ordered Hf0.5Zr0.5O2 (Pc, monoclinic), aluminum-titanium pair (Al_Hf–Ti_Hf), alloy with ordered site occupancy / DFT-HSE06 (remark: Al_Hf–Ti_Hf(+1) can rearrange into a lower defect; Al_Hf–Ti_Hf can rearrange into a lower defect; the host may rearrange around Al_Hf–Ti_Hf(+1)) / spin magnetic moment in the +1 charge state: 2 Bohr magnetons